Calculations on GaAl2PSb2 (Imm2) with r2SCAN+D3(BJ)-ATM+SOC yield a cell volume V of 308.8 Å³, a number of formula units Z of 2 and a volume per atom of 25.73 Å³.

With PBE, we obtain for tetragonal Ba$_{2}$Pd$_{4}$PGe$_{3}$ (#99) a cell volume V of 213.2 Å³ and a number of atoms in the cell of 10.

With HSE06, we obtain for monoclinic Nb$_{2}$Ta$_{3}$ (#12) a cell volume V of 180.2 Å³ and a number of formula units Z of 2.

With r2SCAN, we obtain for TaBeB (P-62m) a cell volume V of 92.25 Å³, a number of atoms in the cell of 9 and a volume per atom of 10.25 Å³.

With LDA, we obtain for NbAl4 (I4/m) a cell volume V of 156.6 Å³ and a number of atoms in the cell of 10.

Calculations on triclinic Nb$_{6}$V$_{2}$W (#2) with r2SCAN yield a cell volume V of 152.2 Å³ and a number of atoms in the cell of 9.

Calculations on monoclinic KLiTiCrSe$_{4}$ (#10) with PBEsol yield a cell volume V of 167.3 Å³ and a number of atoms in the cell of 8.

Calculations on tetragonal Ta$_{2}$WAl (#123) with PBEsol yield a cell volume V (4 atoms) of 66.21 Å³.